Calculated properties

r2SCAN + SOC predicts that Fe3Pd2Pt2 (C2/m) has a magnetic hardness parameter of 1.37, a BH_max limit of 323 kJ/m³ and a magnetization due to electron spin of 1.27 T.